Simulation summary

## MgCdTe2 (space group R3m)
r2SCAN+rVV10 shifted to the HSE06 gap results
ordinary refractive index at 589 nm: 2.73
refractive index at 589 nm for light polarized along c: 2.69

## C8H8Ag2N4O5S (space group P-1)
r2SCAN+rVV10 shifted to the HSE06 gap results
index of refraction at 19° to the a-axis for a wavelength of 589 nm: 1.69
real part of the refractive index at 589 nm with the electric field 26° off the b axis: 1.99
589 nm refractive index for polarization 44° off the c-axis: 2.33

## ErPN2 (space group P21/m, monoclinic)
r2SCAN shifted to the HSE06 gap results
refractive index n_b at 589 nm: 1.86
RI at 589 nm (close to the ab-plane normal): 2.40
index of refraction at 8° to the a-axis for a wavelength of 589 nm: 2.47

## CuCdF5 (space group P-1, triclinic)
r2SCAN shifted to the HSE06 gap results
real part of the refractive index at 589 nm with the electric field 50° off the b axis: 1.76
index of refraction at 41° to the a-axis for a wavelength of 589 nm: 1.85
589 nm refractive index for polarization 4° off the c-axis: 1.90

## Fe9Ti3O16 (space group P-1, triclinic)
r2SCAN+U shifted to the HSE06 gap results
index of refraction at 3° to the a-axis for a wavelength of 589 nm: 2.53
RI at 589 nm (close to the ab-plane normal): 2.59
refractive index at 589 nm nearly normal to the ac plane: 2.64